First-principles data

monoclinic Mo5Ag2 in C2/m, no. 12
functional: HSE06
calculated electronic band gap: 0.00 eV